Calculated properties

Within r2SCAN, magnesium orthovanadate (Mg3V2O8) (No. 166) (temp. 600 K) is found to have a frequency below which heat is carried (50%) of 95 cm-1 and a frequency below which heat is carried (90%) of 334 cm-1.
VNi (P21/m) was studied in r2SCAN+rVV10, where its formation energy equals -0.16 eV/atom.
Al2AmCmO6 (No. 44) was studied in r2SCAN, where its electrons per atom (filled shells, Al 3p) equals 0.6, its band centre from the valence band top (filled shells, Al 3p) equals -5.90 eV, its electrons per atom (filled shells, Am 6d) equals 1.1, its band centre from the valence band top (filled shells, Am 6d) equals -4.76 eV, its electrons per atom (filled shells, Am 5f) equals 6.2 and its band centre from the valence band top (filled shells, Am 5f) equals -0.96 eV.
Within PBEsol, ordered Ti2CoAl1.5Ga1.5 (No. 139) is found to have a calculated band gap of 0.00 eV.
Mn3Cu2O8 (No. 12) was studied in r2SCAN+U and HSE06, where its static dielectric constant equals 13.4.
Mo7Nb (No. 123) was studied in r2SCAN, where its elastic constant (C11) equals 411 GPa, its elastic constant (C12) equals 218 GPa, its elastic constant (C13) equals 152 GPa, its elastic constant (C33) equals 473 GPa, its elastic constant (C44) equals 96.8 GPa and its elastic constant (C66) equals 161 GPa.
Be2ZnBaO4 (No. 190) was studied in r2SCAN, where its bulk modulus equals 130 GPa.
Co3MnSi4 (No. 146) was studied in r2SCAN, where its magnetisation equals 0.27 T and its spin polarisation at Fermi level equals 40 %.
Zn2AgCs2F7 (No. 139) was studied in r2SCAN, where its electron density of states mass equals 0.62 m_e, its effective density of conduction states at 300 K equals 1.2e+19 per cm³, its distance to the next conduction band equals 2.49 eV, its hole mass equals 29 m_e, its hole density of states mass equals 42 m_e and its effective density of valence states at 300 K equals 6.9e+21 per cm³.
Within BLYP, Sn2GaZr5 (No. 140) (remark: doubtful: it includes the strain energy of another functional's geometry) is found to have a formation energy of -0.40 eV/atom.
MoTiTe3F (No. 156) was studied in r2SCAN+rVV10 and HSE06, where its strongest infrared line equals 376 cm-1, its strongest infrared line's intensity equals 377 km/mol, its total infrared intensity equals 1032 km/mol and its highest polar longitudinal frequency equals 406 cm-1.
Within r2SCAN+rVV10, tetragonal NbP(103) covered by tetragonal CoPt(100) is found to have a work of separation of 3.32 J/m², a shortest distance across of 2.18 Å and a contact potential of -0.543 eV.
Cr5GaS8 (No. 8) was studied in r2SCAN, where its electrons per atom (filled shells, Ga 4s) equals 1.8, its band centre from the valence band top (filled shells, Ga 4s) equals -3.76 eV, its electrons per atom (filled shells, Ga 4p) equals 0.9, its electrons per atom (filled shells, Cr 3d) equals 4.7, its band centre from the valence band top (filled shells, Cr 3d) equals -2.25 eV and its electrons per atom (filled shells, S 3p) equals 4.6.
Within HSE06, caesium metagermanate (Cs2GeO3) (No. 14) is found to have a calculated least direct gap of 4.78 eV and a calculated band gap with spin-orbit coupling of 4.78 eV.
MnHg2NaCl8 (No. 2) was studied in r2SCAN+U+rVV10 shifted to the HSE06 gap, where its calculated onset above band gap equals 0.24 eV, its onset of direct absorption at 10 per μm equals 3.06 eV, its direct absorption at 589 nm equals 0.00 per μm and its efficiency of an ideal solar cell 0.5 μm thick by direct absorption equals 14.3 %.
Mn4ZnO8 (No. 166) was studied in r2SCAN+U, where its net magnetic moment equals 0.00 μB/atom.
WGaSr2O6 (No. 14) was studied in r2SCAN+U, where its sizes of spin moments (with spin-orbit coupling, W) equals 0.42 μB and its net spin moment (with spin-orbit coupling) equals 0.97 μB per formula unit.
Within r2SCAN, ordered Zr2.5Ti0.5Ru2 (No. 123) is found to have an electrons per atom (filled shells, Zr 4d) of 2.9, a band centre from the Fermi level (filled shells, Zr 4d) of -2.48 eV, an electrons per atom (filled shells, Ti 3d) of 2.9, a band centre from the Fermi level (filled shells, Ti 3d) of -0.99 eV, an electrons per atom (filled shells, Ru 4d) of 7.4 and a band centre from the Fermi level (filled shells, Ru 4d) of -2.67 eV.
SnK4Sb2F14 (No. 2) was studied in r2SCAN, where its calculated least direct gap with spin-orbit coupling equals 4.81 eV.
Within r2SCAN, In2Ti2C (No. 166) is found to have a quadrupole coupling size (In) of 369 MHz, a highest NQR line (In) of 61.5 MHz, a field gradient Vzz (C) of 0.21 ×10²¹ V/m² and a field gradient's asymmetry (C) of 0.00.
Within r2SCAN-L, ordered SnS0.5Se1.5 (No. 156) is found to have a density of states within about 0.2 eV of the Fermi level of 0.373 states/eV per atom.
Ni3Sc2Sr (No. 123) was studied in r2SCAN, where its nearest neighbours (Sc–Ni) equals 2.63 Å and its nearest neighbours (Sr–Ni) equals 3.22 Å.
CuYLa2O5 (No. 187) was studied in r2SCAN, where its volume equals 17.3 Å³/atom.
Within PBEsol, ErCsS2 (No. 166) ((0001)-plane biaxial strain: +1.2%) is found to have a lowest optical phonon at the zone centre (negative if imaginary) of 55.92 cm⁻¹.